Cu₅Sn₂S₇ (space group C2, monoclinic)
functional: DFT (r2SCAN)
energy above hull: 2 meV/atom
cohesive energy: 3.77 eV/atom
states at Fermi level: 0.37 per eV per atom
unenhanced Sommerfeld coefficient: 12.2 mJ/(mol K²)
density: 4.74 g/cm³
formation energy with spin-orbit coupling: -0.434 eV/atom

Zr₆CuAl₂ (space group P6̄2m, hexagonal)
functional: DFT (r2SCAN)
energy above hull: 33 meV/atom
cohesive energy: 5.30 eV/atom
states at Fermi level: 1.01 per eV per atom
unenhanced Sommerfeld coefficient: 21.42 mJ/(mol K²)
density: 5.96 g/cm³

Sc2WNi9 (space group P4/mmm)
functional: DFT (r2SCAN)
energy above hull: 21 meV/atom
cohesive energy: 5.09 eV/atom
states at Fermi level: 0.33 per eV per atom
unenhanced Sommerfeld coefficient: 9.2 mJ/(mol K²)
density: 9.17 g/cm³
formation energy with spin-orbit coupling: -0.267 eV/atom

Ti₃MoPd (space group Cmcm, orthorhombic)
functional: DFT (r2SCAN)
energy above hull: 25 meV/atom
cohesive energy: 5.08 eV/atom
states at Fermi level: 0.70 per eV per atom
unenhanced Sommerfeld coefficient: 8.30 mJ/(mol K²)
density: 7.34 g/cm³

ordered SrGa₁.₅Al₀.₅ (space group Fmmm, orthorhombic)
functional: DFT (r2SCAN)
energy above hull: 3 meV/atom
cohesive energy: 3.14 eV/atom
states at Fermi level: 0.42 per eV per atom
unenhanced Sommerfeld coefficient: 2.97 mJ/(mol K²)
density: 4.34 g/cm³

La3In4Ge (space group I4/mcm)
functional: DFT (r2SCAN)
energy above hull: 10 meV/atom
cohesive energy: 3.89 eV/atom
states at Fermi level: 0.72 per eV per atom
unenhanced Sommerfeld coefficient: 13.52 mJ/(mol K²)
density: 6.87 g/cm³

Sr₂MnAlTe₅ (space group Cmc2₁, orthorhombic)
functional: r2SCAN+rVV10
energy above hull: 73 meV/atom
cohesive energy: 3.75 eV/atom
states at Fermi level: 0.21 per eV per atom
unenhanced Sommerfeld coefficient: 4.50 mJ/(mol K²)
density: 5.18 g/cm³
formation energy with spin-orbit coupling: -1.121 eV/atom

Mg2VNi9 (space group P4/mmm)
functional: DFT (r2SCAN)
energy above hull: 39 meV/atom
cohesive energy: 4.28 eV/atom
states at Fermi level: 0.52 per eV per atom
unenhanced Sommerfeld coefficient: 14.8 mJ/(mol K²)
density: 7.62 g/cm³

La₈Ge₃PTe₄ (space group R3̄m, rhombohedral)
functional: r2SCAN+rVV10
energy above hull: 0.0 meV/atom
cohesive energy: 5.33 eV/atom
states at Fermi level: 0.20 per eV per atom
unenhanced Sommerfeld coefficient: 7.7 mJ/(mol K²)
density: 6.06 g/cm³
formation energy with spin-orbit coupling: -1.607 eV/atom

Ca₈CuSn₂ (space group C2/m, monoclinic)
functional: DFT (r2SCAN)
energy above hull: 63 meV/atom
cohesive energy: 2.84 eV/atom
states at Fermi level: 0.48 per eV per atom
unenhanced Sommerfeld coefficient: 12.4 mJ/(mol K²)
density: 2.96 g/cm³
formation energy with spin-orbit coupling: -0.378 eV/atom

Sr₃RhC₄ (space group C2/m, monoclinic)
functional: DFT (r2SCAN)
energy above hull: 0.0 meV/atom
cohesive energy: 5.39 eV/atom
states at Fermi level: 0.28 per eV per atom
unenhanced Sommerfeld coefficient: 5.28 mJ/(mol K²)
density: 4.59 g/cm³

NbNi4Cu (space group F-43m)
functional: DFT (r2SCAN)
energy above hull: 21 meV/atom
cohesive energy: 4.99 eV/atom
states at Fermi level: 0.50 per eV per atom
unenhanced Sommerfeld coefficient: 7.14 mJ/(mol K²)
density: 9.18 g/cm³

Sc2HfAuN (space group P4/mmm)
functional: DFT (r2SCAN)
energy above hull: 35 meV/atom
cohesive energy: 5.75 eV/atom
states at Fermi level: 0.41 per eV per atom
unenhanced Sommerfeld coefficient: 4.80 mJ/(mol K²)
density: 9.51 g/cm³
formation energy with spin-orbit coupling: -1.251 eV/atom

GeNbS₂ (space group P6₃/mmc, hexagonal)
functional: DFT (r2SCAN)
energy above hull: 134 meV/atom
cohesive energy: 4.86 eV/atom
states at Fermi level: 0.29 per eV per atom
unenhanced Sommerfeld coefficient: 2.72 mJ/(mol K²)
density: 4.87 g/cm³

Ir₂AuZn₈ (space group Cmmm, orthorhombic)
functional: DFT (r2SCAN)
energy above hull: 70 meV/atom
cohesive energy: 2.86 eV/atom
states at Fermi level: 0.33 per eV per atom
unenhanced Sommerfeld coefficient: 8.5 mJ/(mol K²)
density: 11 g/cm³
formation energy with spin-orbit coupling: -0.186 eV/atom

Ba2TiSe4 (space group I4/mmm)
functional: r2SCAN+rVV10
energy above hull: 44 meV/atom
cohesive energy: 4.81 eV/atom
states at Fermi level: 0.06 per eV per atom
unenhanced Sommerfeld coefficient: 0.98 mJ/(mol K²)
density: 5.29 g/cm³

YZr2Rh2 (space group I4/mmm)
functional: DFT (r2SCAN)
energy above hull: 92 meV/atom
cohesive energy: 5.93 eV/atom
states at Fermi level: 0.69 per eV per atom
unenhanced Sommerfeld coefficient: 8.15 mJ/(mol K²)
density: 7.25 g/cm³

Mg8IrBi2 (space group C2/m)
functional: DFT (r2SCAN)
energy above hull: 89 meV/atom
cohesive energy: 2.51 eV/atom
states at Fermi level: 0.28 per eV per atom
unenhanced Sommerfeld coefficient: 7.2 mJ/(mol K²)
density: 5.32 g/cm³
formation energy with spin-orbit coupling: -0.178 eV/atom

Zr₄PdPt (space group P4/mcc, tetragonal)
functional: DFT (r2SCAN)
energy above hull: 7 meV/atom
cohesive energy: 6.07 eV/atom
states at Fermi level: 1.03 per eV per atom
unenhanced Sommerfeld coefficient: 14.58 mJ/(mol K²)
density: 9.11 g/cm³
formation energy with spin-orbit coupling: -0.652 eV/atom

ScZrGa₄ (space group Immm, orthorhombic)
functional: DFT (r2SCAN)
energy above hull: 57 meV/atom
cohesive energy: 4.09 eV/atom
states at Fermi level: 0.30 per eV per atom
unenhanced Sommerfeld coefficient: 4.26 mJ/(mol K²)
density: 6.59 g/cm³

Pu2Br2Cl3 (space group C2/m)
functional: r2SCAN+U
energy above hull: 14 meV/atom
states at Fermi level: 0.88 per eV per atom
unenhanced Sommerfeld coefficient: 14.56 mJ/(mol K²)
density: 6.60 g/cm³
states at Fermi level with spin-orbit coupling: 0.70 per eV per atom

TmCr₂Si₂ (space group I4/mmm, tetragonal)
functional: DFT (r2SCAN)
energy above hull: 0.0 meV/atom
states at Fermi level: 0.43 per eV per atom
unenhanced Sommerfeld coefficient: 5.05 mJ/(mol K²)
density: 6.63 g/cm³
net moment without 4f moments: 0.00 μB per formula unit

Ti2FePdPt2Al2 (space group P-4m2)
functional: DFT (r2SCAN)
energy above hull: 0.0 meV/atom
cohesive energy: 5.45 eV/atom
states at Fermi level: 0.49 per eV per atom
unenhanced Sommerfeld coefficient: 9.28 mJ/(mol K²)
density: 10.05 g/cm³
formation energy with spin-orbit coupling: -0.856 eV/atom

ordered LaGa₀.₅Al₀.₅ (space group Amm2, orthorhombic)
functional: DFT (r2SCAN)
energy above hull: 21 meV/atom
cohesive energy: 4.13 eV/atom
states at Fermi level: 0.70 per eV per atom
unenhanced Sommerfeld coefficient: 3.32 mJ/(mol K²)
density: 5.39 g/cm³

CaScAgAu (space group P4mm, tetragonal)
functional: DFT (r2SCAN)
energy above hull: 27 meV/atom
cohesive energy: 3.66 eV/atom
states at Fermi level: 0.70 per eV per atom
unenhanced Sommerfeld coefficient: 6.64 mJ/(mol K²)
density: 7.40 g/cm³
formation energy with spin-orbit coupling: -0.580 eV/atom

Ba₂ZnBiAs (space group Cmc2₁, orthorhombic)
functional: r2SCAN+rVV10
energy above hull: 62 meV/atom
cohesive energy: 3.34 eV/atom
states at Fermi level: 0.01 per eV per atom
unenhanced Sommerfeld coefficient: 0.10 mJ/(mol K²)
density: 6.11 g/cm³
formation energy with spin-orbit coupling: -0.991 eV/atom

CoCr₃(PO₄)₆ (space group P1, triclinic)
functional: r2SCAN+U
energy above hull: 108 meV/atom
states at Fermi level: 0.24 per eV per atom
unenhanced Sommerfeld coefficient: 19.0 mJ/(mol K²)
density: 3.12 g/cm³

InSb₂Se (space group P2₁/m, monoclinic)
functional: r2SCAN+rVV10
energy above hull: 71 meV/atom
cohesive energy: 2.99 eV/atom
states at Fermi level: 0.22 per eV per atom
unenhanced Sommerfeld coefficient: 2.08 mJ/(mol K²)
density: 6.36 g/cm³
formation energy with spin-orbit coupling: -0.255 eV/atom

Sr₂PtBi₂ (space group C2/m, monoclinic)
functional: r2SCAN+rVV10
energy above hull: 51 meV/atom
cohesive energy: 3.90 eV/atom
states at Fermi level: 0.37 per eV per atom
unenhanced Sommerfeld coefficient: 4.30 mJ/(mol K²)
density: 8.72 g/cm³
formation energy with spin-orbit coupling: -0.844 eV/atom

Ba5Pd2In (space group I4/mcm)
functional: DFT (r2SCAN)
energy above hull: 0.0 meV/atom
cohesive energy: 3.09 eV/atom
states at Fermi level: 0.63 per eV per atom
unenhanced Sommerfeld coefficient: 11.92 mJ/(mol K²)
density: 5.47 g/cm³

ZrPd₉Bi₂ (space group P4/mmm, tetragonal)
functional: DFT (r2SCAN)
energy above hull: 22 meV/atom
cohesive energy: 4.35 eV/atom
states at Fermi level: 0.63 per eV per atom
unenhanced Sommerfeld coefficient: 17.9 mJ/(mol K²)
density: 12.06 g/cm³
formation energy with spin-orbit coupling: -0.391 eV/atom

Ba₃Ni₂Ga₉ (space group Immm, orthorhombic)
functional: DFT (r2SCAN)
energy above hull: 112 meV/atom
cohesive energy: 3.34 eV/atom
states at Fermi level: 0.39 per eV per atom
unenhanced Sommerfeld coefficient: 13.0 mJ/(mol K²)
density: 6.27 g/cm³